Calculated properties

When monoclinic SnTaSe4 (space group #12) is calculated with rev-vdW-DF2, the cell volume is 298.1 Å³ and the number of formula units Z is 2. When orthorhombic TaMoIrRh (space group #47) is calculated with PET-OMat-S (machine-learned potential), the volume of the conventional unit cell (Z = 1) is 61.64 Å³. We ran GAM on tetragonal Mg2ZnN2 (space group #139) and found that its volume of the unit cell is 124.8 Å³ and its number of formula units Z is 2. When C13H13NO4 (space group C2) is calculated with r2SCAN+rVV10, the cell volume V is 1183 Å³, the number of atoms in the cell is 124 and the volume per atom is 9.540 Å³. When monoclinic Pd2SeS3 (space group #9) is calculated with r2SCAN+rVV10, the cell volume V is 494.6 Å³ and the number of atoms in the cell is 24. When ScIrCuSn (space group F-43m) is calculated with r2SCAN, the cell volume V is 264.3 Å³, the number of formula units Z is 4 and the volume per atom is 16.52 Å³. We ran PBEsol on monoclinic W2MoSi6 (space group #12) and found that its unit cell volume (18 atoms) is 242.0 Å³. When orthorhombic potassium metaniobate (space group #38) is calculated with PET-OMat-S (machine-learned potential), the volume of the unit cell (10 atoms) is 137.3 Å³ and the volume per atom is 13.73 Å³. We ran r2SCAN+rVV10 on monoclinic CuReBr6 (space group #12) and found that its unit cell volume is 431.4 Å³, its number of formula units Z is 2 and its volume per atom is 26.96 Å³. When TiCo6Si6 (space group P6/mmm) is calculated with PBEsol, the volume of the unit cell (Z = 1) is 148.1 Å³. We ran PBEsol on hexagonal AlB2N3 (space group #186) and found that its volume of the conventional unit cell (Z = 2) is 88.67 Å³. When tetragonal In2GaAlSb4 (space group #115) is calculated with r2SCAN, the unit-cell volume is 256.7 Å³, the number of atoms in the cell is 8 and the volume per atom is 32.09 Å³. We ran HSEsol+SOC on monoclinic InGa2BAs4 (space group #8) and found that its cell volume is 337.1 Å³, its number of formula units Z is 2 and its volume per atom is 21.07 Å³. When hexagonal HfMoN2 (space group #187) is calculated with TPSS, the unit-cell volume (Z = 1) is 50.78 Å³. We ran r2SCAN on monoclinic Hf5TaC6 (space group #12) and found that its conventional cell volume is 292.2 Å³ and its number of formula units Z is 2. When rhombohedral Sc4InN5 (space group #166) is calculated with PBEsol, the unit cell volume (hexagonal axes) is 342.8 Å³ and the number of formula units Z is 3. We ran PET-OMat-S (machine-learned potential) on Ti4ZrSiN2 (space group P-6m2) and found that its volume of the conventional unit cell (8 atoms) is 110.1 Å³ and its volume per atom is 13.76 Å³. When tetragonal BaCuGaSn2 (space group #107) is calculated with HSE06, the unit cell volume (10 atoms) is 248.9 Å³. When MgAs2P2 (space group P21/c) is calculated with AM05, the conventional cell volume is 214.0 Å³ and the number of formula units Z is 2. We ran MACE-MPA-0 (machine-learned potential) on monoclinic BaInGa2Ge (space group #5) (remark: doubtful: it relaxed to a cell whose proportions differ from the given one's by over 8%) and found that its volume of the conventional unit cell is 256.2 Å³ and its number of atoms in the cell is 10. We ran MACE-MPA-0 (machine-learned potential) on trigonal Al2Ga2P3As (space group #156) and found that its unit cell volume is 172.2 Å³ and its number of formula units Z is 1. When orthorhombic La2Ni8SiGe (space group #71) is calculated with SevenNet-0 (machine-learned potential), the unit-cell volume is 351.5 Å³, the number of atoms in the cell is 24 and the volume per atom is 14.64 Å³. When hexagonal ZrCo3B2 (space group #191) is calculated with PBE, the unit cell volume (Z = 1) is 62.00 Å³. We ran optPBE-vdW on trigonal Hg3Zn5S6Se2 (space group #156) and found that its unit cell volume is 379.1 Å³ and its number of formula units Z is 1.